{"compound": "C2HO2Br3", "space_group": "C2/c", "method": "r2SCAN+rVV10", "conduction-band effective mass [m_e]": 3.60}
{"compound": "orthorhombic Cr₂MnC₂", "space_group": "Pnma, orthorhombic", "method": "DFT-r2SCAN", "D_calc [g cm⁻³]": 6.76, "E_hull (compound itself excluded from the hull) [meV per atom]": 34, "cohesive energy Ec [eV/atom]": 5.08, "total density of states (TDOS) at EF [per eV per atom]": 0.52}